First-principles data

* BI$_3$ (boron triiodide) [P6$_3$/mmc, #194]: r²SCAN+D4 density-of-states mass of the electrons 3.32 mₑ, electrons' least distance to the next band, among the states near their edge 0.00 eV, electron mass in the lightest direction 1.13 mₑ, electron mass in the heaviest direction 4.08 mₑ, electrons' distance to the next band at their edge 0.02 eV, density-of-states mass of the holes 1.37 mₑ
* α-hafnium nitride bromide: r²SCAN+D4 density-of-states mass of the electrons 1.41 mₑ, electrons' least distance to the next band, among the states near their edge 1.07 eV, electron mass in the lightest direction 0.32 mₑ, electrons' distance to the next band at their edge 1.16 eV, density-of-states mass of the holes 1.36 mₑ, holes' least distance to the next band, among the states near their edge 0.65 eV
* SrGa$_2$P$_2$ [P6$_3$/mmc, #194]: DFT (r2SCAN) density-of-states mass of the electrons 1.24 mₑ, electron mass in the lightest direction 0.25 mₑ, electron mass in the heaviest direction 1.48 mₑ, electrons' distance to the next band at their edge 0.18 eV, density-of-states mass of the holes 0.22 mₑ, hole mass in the lightest direction 0.09 mₑ
* Ca$_2$MgSi$_2$O$_7$ (dicalcium magnesium disilicate) [P$\bar{4}$2$_1$m, #113]: DFT (r2SCAN) density-of-states mass of the electrons 0.50 mₑ, electron mass in the lightest direction 0.49 mₑ, electron mass in the heaviest direction 0.56 mₑ, electrons' distance to the next band at their edge 1.55 eV, density-of-states mass of the holes 7.17 mₑ, hole mass in the lightest direction 1.62 mₑ
* Si$_6$IBr [P2/m, #10]: r²SCAN+D4 density-of-states mass of the electrons 2.00 mₑ, electrons' least distance to the next band, among the states near their edge 0.03 eV, electron mass in the lightest direction 0.17 mₑ, electron mass in the heaviest direction 34.38 mₑ, electrons' distance to the next band at their edge 0.65 eV, density-of-states mass of the holes 0.80 mₑ
* KFeSe$_2$ [C2/m, #12]: DFT (r2SCAN) density-of-states mass of the electrons 7.141 mₑ, electron mass in the lightest direction 2.269 mₑ, electron mass in the heaviest direction 16.055 mₑ, electrons' distance to the next band at their edge 0.12 eV, density-of-states mass of the holes 2.336 mₑ, hole mass in the lightest direction 0.71 mₑ
* Si17N21 [C2/m]: DFT (r2SCAN) density-of-states mass of the electrons 1.09 mₑ, electron mass in the lightest direction 0.46 mₑ, electrons' distance to the next band at their edge 0.03 eV, density-of-states mass of the holes 1.77 mₑ, hole mass in the lightest direction 0.31 mₑ, holes' distance to the next band at their edge 0.47 eV
* BiSbI$_2$ [C2/m, #12]: r²SCAN+D4 density-of-states mass of the electrons 0.51 mₑ, electrons' least distance to the next band, among the states near their edge 0.02 eV, electron mass in the lightest direction 0.13 mₑ, electron mass in the heaviest direction 5.13 mₑ, electrons' distance to the next band at their edge 0.11 eV, density-of-states mass of the holes 0.77 mₑ